Simulation summary

| Compound | Space group | System | Functional | Cubic forces at classical thermal displacements percent of harmonic | Four phonon percent of heat carrying phonons scattering | Tunnelling percent of conductivity |
|---|---|---|---|---|---|---|
| Nb2B3 | Cmcm | at 600 K | DFT (r2SCAN) | 17 | 5 | 2 |
| Ba3S6TlU | R-3c | calculated at 600 K | r2SCAN+rVV10 | 26 | 12 | 33 |